Computed values

According to r2SCAN, ZnPd3Se4 in P-43n, no. 218 has a total magnetic moment per atom of 0.00 μ_B/atom.